Calculated properties

DFT-r2SCAN predicts that chalcopyrite CuGaSe2 in I-42d (-0.8% uniaxial strain along [100]) has a lowest optical phonon at the zone centre (negative if imaginary) of 65.39 cm⁻¹.